{"formula": "Al₄C₃", "sg": "C2/m", "xc": "DFT-PBEsol", "remark": "doubtful: it relaxed to a cell whose proportions differ from the given one's by over 8%", "cell volume (14 atoms) [Å³]": 160.8}